Calculated properties

At the HSE06 level, Ge substituting for Y adjacent to Zr substituting for Y in cubic Y2O3 shows a metastable (2+/+) thermodynamic transition level above the valence band edge of 3.78 eV, a metastable (2+/+) thermodynamic transition level below the conduction band edge of 1.88 eV, a metastable (+/0) thermodynamic transition level above the valence band edge of 2.83 eV and a metastable (+/0) thermodynamic transition level below the conduction band edge of 2.82 eV. According to HSE06, Si substituting for Ga adjacent to an O interstitial in β-Ga2O3 in No. 12 has a metastable (+/0) thermodynamic transition level above the valence band edge of 3.32 eV, a metastable (+/0) thermodynamic transition level below the conduction band edge of 0.87 eV, a metastable (0/-) thermodynamic transition level above the valence band edge of 2.36 eV and a metastable (0/-) thermodynamic transition level below the conduction band edge of 1.82 eV. According to PBE0, F substituting for O in ferroelectric orthorhombic HfO2 has a metastable (+/0) thermodynamic transition level above the valence band edge of 6.05 eV and a metastable (0/-) thermodynamic transition level above the valence band edge of 5.78 eV. At the PBE0 level, Cl on O's site next to Ge on Zr's site in monoclinic ZrO2 in P21/c shows a metastable (3+/2+) thermodynamic transition level above the valence band edge of 0.77 eV and a metastable (2+/+) thermodynamic transition level above the valence band edge of 0.76 eV.